Computed values

Q: What does HSE06 give for ZnGaAlGeN4 in I-4?
A: The conventional cell volume is 177.6 Å³ and the number of atoms in the cell is 16.

Q: What does r²SCAN give for Ba3CrSe5 in P63/mcm?
A: The cell volume V is 505.8 Å³ and the number of formula units Z is 2.

Q: What does LDA give for AgIn2Au in Cmmm?
A: The unit cell volume (8 atoms) is 160.3 Å³.

Q: What does PBE give for Nb2AlC MAX phase in P63/mmc?
A: The conventional cell volume (Z = 2) is 117.2 Å³.

Task: estimate the PET-MAD-S 1.6 (machine-learned potential) result for PtNi3Si4 in Pmc21.
Answer: unit cell volume 204.1 Å³ and number of atoms in the cell 16

Task: estimate the r2SCAN+D3(BJ) result for HfZrTiS6 in P312.
Answer: unit cell volume 192.7 Å³ and number of formula units Z 1

Task: estimate the rigid-ion Morse (force field) result for MgZn4O5 in Immm.
Answer: conventional cell volume 182.9 Å³ and number of atoms in the cell 20

Task: estimate the r2SCAN+rVV10 result for AuSnO(BO3) in Pnma.
Answer: unit cell volume 366.5 Å³ and number of atoms in the cell 28

Task: estimate the r²SCAN result for Sr3O2 in P4/mmm.
Answer: volume of the unit cell 1925 Å³ and number of atoms in the cell 75

Task: estimate the r²SCAN result for Mg2Sb2S4BrCl in Cm.
Answer: conventional cell volume 467.2 Å³, number of formula units Z 2 and volume per atom 23.36 Å³

Task: estimate the rev-vdW-DF2 result for orthorhombic iron disilicide.
Answer: unit cell volume 595.7 Å³ and number of atoms in the cell 48

Task: estimate the r2SCAN+rVV10 result for Mg2TeS in I-42d.
Answer: cell volume (16 atoms) 438.4 Å³ and volume per atom 27.40 Å³

Q: What does rVV10 give for MoSnS2Se2 in P-6m2 (remark: doubtful: it relaxed to a cell whose proportions differ from the given one's by over 8%)?
A: The volume of the unit cell is 133.4 Å³ and the number of formula units Z is 1.

Task: estimate the PBE+D3(BJ) result for BaHgO2 in R-3m.
Answer: unit cell volume (hexagonal axes) 296.7 Å³ and number of formula units Z 3

Task: estimate the SevenNet-l3i5 (machine-learned potential) result for LiInO2 in Cmmm.
Answer: cell volume 222.1 Å³ and number of atoms in the cell 16

Q: What does r²SCAN give for W3Ag in Pm-3m?
A: The volume of the unit cell is 63.80 Å³, the number of formula units Z is 1 and the volume per atom is 15.95 Å³.